* KMgCl3 (Pnma): r²SCAN ΔEf -2.2 eV atom⁻¹
* Sc6Ni2Al (Immm): r²SCAN ΔEf -0.4 eV atom⁻¹
* tetragonal Ba1 Bi1 Sn1 Zn1 (#139): r2SCAN+rVV10 ΔEf -0.5 eV atom⁻¹
* rhombohedral La3 Lu1 O6 (#146): r²SCAN ΔEf -3.7 eV atom⁻¹
* orthorhombic LaInO₃ (#62): GGA-PBEsol ΔEf -2.6 eV atom⁻¹
* trigonal Ga2 K2 O7 Sb2 (#164): r²SCAN ΔEf -1.9 eV atom⁻¹
* triclinic Au3 Ge2 (#2): r²SCAN ΔEf 0.1 eV atom⁻¹
* tetragonal Pd4 Pt5 Zn4 (#87): r²SCAN ΔEf -0.4 eV atom⁻¹
* Y4PdAl (C2/c): r²SCAN ΔEf -0.4 eV atom⁻¹
* CdP4 (P21/c): revPBE+D3 ΔEf -0.1 eV atom⁻¹
* GaAl3As2Sb2 (Cm): PET-OMAD-S (machine-learned potential) ΔEf -0.2 eV atom⁻¹
* hexagonal F8 Ir1 Rb3 (#186): r²SCAN ΔEf -2.4 eV atom⁻¹